Simulation summary

- CaNiGe2O6 (C2/c, no. 15): r²SCAN+U magnetic moment 0.00 μB per formula unit
- NbMoIr3Co3 (Amm2, no. 38): r2SCAN (remark: another spin order may be lower) magnetic moment per formula unit 3.67 μB
- Li8Pb3 (R-3m, no. 166): r2SCAN net moment 0.00 μB/formula unit
- alpha-strontium metasilicate (C2/c, no. 15): HSE06 magnetic moment 0.00 μB/formula unit